crystal; space group; case; theory; result
monoclinic Mg2C3 (magnesium sesquicarbide); No. 12; (100) facet, film thickness 9.3 Å; DFT (LDA); calculated energy band gap 0.82 eV
monoclinic CaGe3S4; No. 6; -; r2SCAN+rVV10; "hole effective mass along the b axis 0.33 mₑ; hole effective mass mh* at 11° from the (100) normal 0.53 mₑ; hole effective mass at 11° from the c axis 1.6 mₑ"
orthorhombic Y-Zn-Al compound Y3Zn2Al9; No. 71; -; DFT-r2SCAN; "absorption cross section per unit volume of a small sphere in water from 400 to 700 nm 10 μm²/μm³; absorption cross section per unit volume of a small sphere in water from 700 to 1350 nm 3.9 μm²/μm³"
BaRu2Ga2B; P4/mmm; -; DFT-r2SCAN; Fermi-level density of states 0.46 per eV per atom